CuIn₄ (Im3̄m, No. 229)
functional: r²SCAN+rVV10, from the Fermi surface
⟨ωp⟩: 8.19 eV

MgCl2·H2O (Pnma)
functional: r²SCAN+rVV10
modulus of elasticity in shear: 7.6 GPa
elastic modulus (E): 20.9 GPa
Poisson's ratio: 0.37
theoretical density: 2.10 g cm⁻³
bulk modulus (K): 27.4 GPa
universal anisotropy index A^U: 15